DFT results

cubic perovskite SrSiO₃, uniaxial strain ∥ [110]: -2.4%, transverse dimensions constant
functional: HSE06+BSE
BSE refractive index at 589 nm: 1.973
lab value: unstrained SrSiO3 (monoclinic): refractive index = 1.637 (at 589 nm, larger of two listed indices)

Ba₃HfZr₂O₉ (barium hafnium zirconium oxide) [No. 164], +3.38% shear, axes [0001] and [112̄0]
functional: G0W0+BSE
BSE refractive index at 589 nm: 2.200